DFT results

- Cu<sub>2</sub>BaSiSeS<sub>3</sub> (P1, #1), 300 K: r2SCAN phonon thermal conductivity 0.73 W/m·K, isotope-pure lattice thermal conductivity (LTC) 0.74 W/m·K, κ<sub>ph</sub> with boundary scattering for 100 nm grains 0.64 W/m·K, lattice contribution to the thermal diffusivity 0.45 mm²/s, constant-volume heat capacity 1.63 MJ/(m³ K), specific-heat-weighted anharmonic phonon linewidth in percent of frequency 5.2
- TiAtCl<sub>2</sub> (Amm2, #38): r²SCAN+U+rVV10 shifted to the HSE06 gap refractive index n (λ → ∞) 2.13, clamped-ion dielectric permittivity ε(∞) 4.55, optical constant n at 589 nm 2.35, long-wavelength birefringence 0.167, refractive-index anisotropy at 589 nm 0.257, direct optical absorption onset E<sub>onset</sub> at 1 μm⁻¹ 2.34 eV
- Sn<sub>2</sub>Ag<sub>2</sub>ScY (P3m1, #156), 119Sn Mössbauer resonance: r2SCAN mean isomer shift δ with respect to CaSnO<sub>3</sub> or SnO<sub>2</sub> 1.68 mm/s
- Sn<sub>2</sub>LaCa (Amm2, #38): r2SCAN superconducting critical temperature T<sub>c</sub> at μ* = 0.10 1.1 K, superconducting critical temperature T<sub>c</sub> at μ* = 0.16 0.25 K
- Sm<sub>2</sub>O<sub>2</sub>CN<sub>2</sub> (P-3m1, #164), N vacancy: r²SCAN with HSE06 band edges (remark: further charges may be stable) zero-phonon line energy E<sub>ZPL</sub> for capture of a hole by the defect with charge 0 4.06 eV, structural relaxation energy after a defect of charge 0 captures a hole 0.93 eV, average phonon energy for hole capture in charge state 0 104 meV, classical hole capture barrier (q = 0) 2.65 eV, emission maximum assuming radiative hole capture by a center of charge 0 3.13 eV, free-to-bound emission linewidth at 300 K (hole capture in charge state 0) 0.74 eV
- (010)-oriented Zr<sub>5</sub>CN<sub>4</sub> surface (Immm, #71), 6.9 Å slab: PBEsol work function 2.60 eV
- C4H8ErNO8 (P21): r²SCAN+rVV10 bulk modulus B 40 GPa
- WBiO<sub>2</sub> (R-3m, #166): HSE06 computed band gap E<sub>g</sub> 0.00 eV
- Sb<sub>2</sub>Se<sub>2</sub>Te (R3m, #160), applied [11-20]–[1-100] shear of +0.75%: HSE06+D3 computed band gap E<sub>g</sub> 0.65 eV
- ReZnRa<sub>2</sub>O<sub>6</sub> (Fm-3m, #225): r2SCAN unscreened plasma frequency 1.15 eV, RMS Fermi velocity 1.49 ×10⁵ m/s, ρ·λ 62.8 ×10⁻¹⁶ Ω m², charge-current spin polarization P<sub>j</sub> 100 %
- (110)-oriented Al<sub>5</sub>TaTi<sub>4</sub> surface (P2/m, #10), 7.7 Å slab: r2SCAN work function 3.85 eV
- Ni3O4 (Cmmm): r2SCAN bulk modulus B 168 GPa